DFT results

With a learned potential, at 300 K with vibrations, on a structure that the potential relaxed and DFT didn't, we obtain for Y2MgRh [Fm-3m, no. 225] a MLIP atomic volume at 300 K with phonon contributions of 22.70 Å³ per atom.

With a learned potential, at 300 K with vibrations, on a structure that the potential relaxed and DFT didn't, we obtain for LiZn2FeO4 [I4/mmm] a MLIP atomic volume at 300 K with phonon contributions of 9.42 Å³ per atom.

Calculations on Zr6RhGe2 [P-62m, no. 189] with a learned potential, at 300 K with vibrations, on a structure that the potential relaxed and DFT didn't yield a MLIP atomic volume at 300 K with phonon contributions of 19.97 Å³ per atom.

With a learned potential, at 300 K with vibrations, on a structure that the potential relaxed and DFT didn't, we obtain for Pd2Cu3Hg4In [P4/mmm, no. 123] a MLIP atomic volume at 300 K with phonon contributions of 16.47 Å³ per atom.

With a learned potential, at 300 K with vibrations, on a structure that the potential relaxed and DFT didn't, we obtain for Li2MnZr2Br12 [P-31m, no. 162] a MLIP atomic volume at 300 K with phonon contributions of 28.80 Å³ per atom.

With a learned potential, at 300 K with vibrations, on a structure that the potential relaxed and DFT didn't, we obtain for YPdSi [Pnma, no. 62] a MLIP atomic volume at 300 K with phonon contributions of 18.57 Å³ per atom.